{"compound": "Sc6SiGeC2", "space_group": "Fm-3m", "system": "+0.8% biaxial strain in the (001) plane", "method": "PBEsol", "lowest zone-centre optic mode frequency (negative when imaginary) [cm-1]": 84.27}
{"compound": "InMgRbF₆", "space_group": "Imma", "method": "r2SCAN", "a-axis hole effective mass [m_e]": 3.0, "hole effective mass along [010] [m_e]": 13, "hole effective mass along c [m_e]": 22}
{"compound": "YRuGa", "space_group": "P-62m", "system": "on the lattice of ScRuGa", "method": "LDA", "mean density of states in a window of roughly ±0.2 eV centred on E_F [states/eV per atom]": 0.632}
{"compound": "AgIn₂Sb", "space_group": "Amm2", "method": "OFR2", "remark": "doubtful: it includes the strain energy of another functional's geometry", "formation enthalpy [eV/atom]": 0.0}
{"compound": "monoclinic Ga₂CaO₄", "method": "HSE06", "n-type DOS effective mass m_d* at the HSE06 level [m_e]": 0.38, "N_v*K* (electrons, HSE06)": 1, "HSE06 electron effective mass along the lightest direction [m_e]": 0.37, "HSE06 conduction-band effective mass in the heavy-mass direction [m_e]": 0.41, "smallest HSE06-calculated vertical energy difference between the electron band and the next band near the CB edge [eV]": 1.7, "assured Fermi surface complexity factor for electrons from HSE06": 1}
{"compound": "Al₄GaCu", "space_group": "I4₁/amd", "method": "r2SCAN", "CIE L*": 84, "a*": -5, "CIELAB yellow-blue coordinate b*": -10, "chroma in the CIE L*a*b* colour space": 12}
{"compound": "C₁₄H₁₀O₅", "space_group": "P1̄", "method": "r2SCAN+rVV10", "VB1–VB2 splitting [eV]": 0.04}
{"compound": "Mg2Pd4SnSb", "space_group": "R-3m", "method": "r2SCAN", "interband ε_2 at 3 eV": 14, "interband ε_2 at 5 eV": 6.5}
{"compound": "monoclinic ZrO₂", "system": "La–Al defect pair (La(Zr)–Al(Zr))", "method": "PBE0", "remark": "the host may rearrange around Al_Zr–La_Zr(0)", "complex binding energy (energy released on pairing) for Al(Zr)[0] + La(Zr)[0] → (Al(Zr)–La(Zr))[0] [eV]": 2.07}
{"compound": "Ga₃Au₂Ti₃", "space_group": "Immm", "method": "r2SCAN", "interband ε_2 averaged over 800–2500 nm": 41}
{"compound": "Tl₂NaAsCl₆", "space_group": "R3̄", "method": "r2SCAN+rVV10", "DOS effective mass m_d* of the conduction band [m_e]": 1.8, "effective conduction band density of states (300 K) [cm^-3]": 6.1e+19, "energy separation between the two lowest conduction bands [eV]": 0.48, "effective mass of holes [m_e]": 4.1, "m*_DOS,h [m_e]": 11, "VB effective density of states at 300 K [cm^-3]": 9.7e+20}
{"compound": "C₁₂H₁₂N₁₀O₁₀S₂Zn", "space_group": "P1̄", "method": "r2SCAN+rVV10", "energy above the ground-state hull [meV/atom]": 444, "cohesive energy [eV/atom]": 4.59, "density ρ [g/cm3]": 1.95}
{"compound": "TbGdRb₂S₄", "space_group": "P3̄m1", "method": "r2SCAN+rVV10", "cell volume per atom [Å^3/atom]": 27}
{"compound": "KCoS₂O₈", "space_group": "P1̄", "method": "r2SCAN+U", "Néel point [K]": 14, "magnetic transition temperature from mean-field theory (MFT) [K]": 37, "Weiss temperature [K]": -30, "magnon band width [meV]": 5.2, "max. magnon speed [km/s]": 3.0}
{"compound": "GdTeCl", "space_group": "P4/nmm", "method": "r2SCAN + spin-orbit coupling", "local orbital moment on Gd for spin quantisation along the c axis [Bohr magnetons]": 0.023}
{"compound": "SnZrSr₂O₆", "space_group": "Fm3̄m", "method": "r2SCAN", "linear pressure coefficient of E_g [meV/GPa]": 61.6, "computed volume deformation potential of the band gap a_V [eV]": -10.3, "computed dE_g^dir/d ln V [eV]": -10.3, "bulk modulus −V(∂P/∂V) [GPa]": 168}
{"compound": "ordered MgSb₀.₅As₁.₅", "space_group": "Cmc2₁", "system": "under an applied pressure of 0.5 GPa", "method": "PBEsol", "cell volume per atom [Å^3/atom]": 27}
{"compound": "Ra2CoF6", "space_group": "I4/mmm", "method": "r2SCAN+U", "separation of the two highest valence bands in the VBM spin channel [eV]": 0.12}
{"compound": "Sc₂GeS₄", "space_group": "R3̄m", "method": "LDA", "remark": "without LO-TO splitting", "highest-frequency Γ mode without LO–TO splitting [cm-1]": 383}
{"compound": "Ca₃SiO (100) [Pnma] on Sb₂S₃ (100) [Pnma]", "method": "r2SCAN+rVV10", "work of separation per unit area [J m⁻²]": 1.45, "shortest interfacial contact distance [Å]": 2.23}
{"compound": "Chevrel-phase Mo₆TmS₈", "method": "r2SCAN", "C11 [GPa]": 134, "C12 [GPa]": 56.0, "C13 [GPa]": 73.9, "C33 [GPa]": 256, "C44 [GPa]": 58.9, "C14 [GPa]": 20.5}
{"compound": "ordered ZnGa₀.₅Al₀.₅", "space_group": "P4/mmm", "method": "r2SCAN", "optical reflectivity R at 450 nm [%]": 87, "optical reflectivity R at 550 nm [%]": 87, "optical reflectivity R at 633 nm [%]": 81, "optical reflectivity R at 650 nm [%]": 81}
{"compound": "Al₈Cr₄Lu", "space_group": "I4/mmm", "method": "r2SCAN", "electric field gradient (EFG) V_zz at lutetium nuclei [×10²¹ V/m²]": 10.9, "EFG asymmetry (Lu)": 0.00, "unsigned quadrupole coupling constant (QCC) of Lu [MHz]": 918, "highest ν_NQR(Lu) [MHz]": 197, "electric field gradient (EFG) V_zz at chromium nuclei [×10²¹ V/m²]": -3.34, "EFG asymmetry (Cr)": 0.07}
{"compound": "Sr3WO6", "space_group": "R-3", "system": "F on O's site, site 18f at 0.03 0.18 0.41, in the growth that favours it most", "method": "r2SCAN with HSE06 band edges", "remark": "further charges may be stable", "formation energy (E_F = E_g/2) [eV]": -0.52}